Simulation summary

(SF$_3$)(BF$_4$) in Pnma, #62
functional: r2SCAN+rVV10
energy above hull: 0.0 meV/atom
cohesive energy: 4.12 eV/atom
density: 2.63 g/cm³